Calculated properties

| formula | space group | theory | result |
|---|---|---|---|
| Y$_6$Sb$_5$Se | C2/m | r²SCAN+rVV10 | ρλ figure of merit along the worst transport axis 41.1 ×10⁻¹⁶ Ω m² |
| Ca2Pd4AgSb3 | P-4m2 | r²SCAN | ρλ figure of merit along the worst transport axis 26.0 ×10⁻¹⁶ Ω m² |
| C14 GdRu$_2$ | - | r²SCAN | ρλ figure of merit along the worst transport axis 12.1 ×10⁻¹⁶ Ω m²; current spin polarization -14 % |
| Sc$_4$Co$_2$Ru | R-3m | r²SCAN | ρλ figure of merit along the worst transport axis 36.3 ×10⁻¹⁶ Ω m² |
| SrCa$_2$Cu$_2$ | Cmc2$_1$ | r²SCAN+rVV10 | ρλ figure of merit along the worst transport axis 25.9 ×10⁻¹⁶ Ω m² |
| SrCu6Ga4 | P-6m2 | r²SCAN | ρλ figure of merit along the worst transport axis 14.4 ×10⁻¹⁶ Ω m² |
| BaPtCuBi2 | P21/m | r²SCAN+rVV10 | ρλ figure of merit along the worst transport axis 37.6 ×10⁻¹⁶ Ω m² |
| Sc2Zr2CBi2 | I4/mmm | r²SCAN | ρλ figure of merit along the worst transport axis 29.6 ×10⁻¹⁶ Ω m² |
| NdCuGe$_2$ | Cmcm | r²SCAN | ρλ figure of merit along the worst transport axis 40.6 ×10⁻¹⁶ Ω m² |
| Sc$_3$AgZn$_8$ | P3m1 | r²SCAN | ρλ figure of merit along the worst transport axis 26.3 ×10⁻¹⁶ Ω m² |
| Ta$_5$Al$_4$ | P6$_3$/mcm | r²SCAN | ρλ figure of merit along the worst transport axis 28.7 ×10⁻¹⁶ Ω m² |
| CaIrIn$_3$ | Pnma | r²SCAN | ρλ figure of merit along the worst transport axis 33.8 ×10⁻¹⁶ Ω m² |
| MnPd$_3$In$_2$ | P4/mmm | r²SCAN | ρλ figure of merit along the worst transport axis 15.4 ×10⁻¹⁶ Ω m² |
| Ca$_2$Au$_3$Zn | Pmm2 | r²SCAN | ρλ figure of merit along the worst transport axis 18.6 ×10⁻¹⁶ Ω m² |
| Pd$_2$Ag | I4/mmm | r²SCAN | ρλ figure of merit along the worst transport axis 13.6 ×10⁻¹⁶ Ω m² |
| Sc2MnPt3Si4 | P-4m2 | r²SCAN | ρλ figure of merit along the worst transport axis 36.7 ×10⁻¹⁶ Ω m² |
| Y$_2$Ni$_5$Zn$_5$ | Pmmm | r²SCAN | ρλ figure of merit along the worst transport axis 17.6 ×10⁻¹⁶ Ω m² |
| V$_2$MoS$_6$ | C2/m | r²SCAN+rVV10 | ρλ figure of merit along the worst transport axis 241 ×10⁻¹⁶ Ω m² |
| Sr$_2$ZnGa$_5$ | Cmcm | r²SCAN | ρλ figure of merit along the worst transport axis 37.8 ×10⁻¹⁶ Ω m² |
| Hf$_2$V$_3$Pt | R-3m | r²SCAN | ρλ figure of merit along the worst transport axis 21.1 ×10⁻¹⁶ Ω m² |
| ScRu$_2$IrC | P4/mmm | r²SCAN | ρλ figure of merit along the worst transport axis 19.6 ×10⁻¹⁶ Ω m² |
| LaCuGa$_2$ | Cmmm | r²SCAN | ρλ figure of merit along the worst transport axis 20.8 ×10⁻¹⁶ Ω m² |
| Y$_5$CuIn$_4$ | P4/mmm | r²SCAN | ρλ figure of merit along the worst transport axis 37.2 ×10⁻¹⁶ Ω m² |
| Sr$_2$RhIrZn$_6$ | R-3m | r²SCAN | ρλ figure of merit along the worst transport axis 27.6 ×10⁻¹⁶ Ω m² |